DFT results

Sr₃AgGa [Cmcm]; r2SCAN+rVV10 (remark: metallic, and in good metals electrons carry most of the heat); bulk over shear modulus: 1.74; longitudinal sound speed: 3.18 km/s; transverse sound speed: 1.81 km/s; mean sound speed: 2.01 km/s; Debye temperature: 186 K; minimum lattice thermal conductivity: 0.36 W/(m K)
La2CrB10 [Pbam]; DFT (r2SCAN) (remark: metallic, and in good metals electrons carry most of the heat); bulk over shear modulus: 1.23; longitudinal sound speed: 8.41 km/s; transverse sound speed: 5.25 km/s; mean sound speed: 5.79 km/s; Debye temperature: 778 K; minimum lattice thermal conductivity: 2.1 W/(m K)
PrRu2Al10 [Cmcm]; DFT (r2SCAN) (remark: metallic, and in good metals electrons carry most of the heat); bulk over shear modulus: 1.55; longitudinal sound speed: 6.87 km/s; transverse sound speed: 4.04 km/s; mean sound speed: 4.48 km/s; Debye temperature: 525 K; minimum lattice thermal conductivity: 1.3 W/(m K)
MnSe [P4/nmm]; r2SCAN+rVV10; bulk over shear modulus: 1.59; longitudinal sound speed: 3.04 km/s; transverse sound speed: 1.78 km/s; mean sound speed: 1.97 km/s; Debye temperature: 206 K; minimum lattice thermal conductivity: 0.45 W/(m K) [observed: MnSe (cubic, Fm-3m): Debye temperature 360 K]